{"compound": "NiZr6S2", "space_group": "P-62m", "method": "r²SCAN", "average QTAIM atomic volume of Zr [Å³]": 17.3, "average QTAIM atomic volume of Ni [Å³]": 19.1, "average QTAIM atomic volume of S [Å³]": 21.5}
{"compound": "Zn4CuRu", "space_group": "Cmmm", "method": "r²SCAN", "average QTAIM atomic volume of Ru [Å³]": 18.9, "average QTAIM atomic volume of Cu [Å³]": 13.6, "average QTAIM atomic volume of Zn [Å³]": 16.1}
{"compound": "Pb3Zr5Te", "space_group": "P63/mcm", "method": "r²SCAN", "average QTAIM atomic volume of Zr [Å³]": 17.9, "average QTAIM atomic volume of Pb [Å³]": 31.2, "average QTAIM atomic volume of Te [Å³]": 26.8}
{"compound": "HgAgRb2F6", "space_group": "Fm-3m", "method": "r²SCAN", "average QTAIM atomic volume of Rb [Å³]": 26.1, "average QTAIM atomic volume of Ag [Å³]": 14.7, "average QTAIM atomic volume of Hg [Å³]": 16.9, "average QTAIM atomic volume of F [Å³]": 15.3}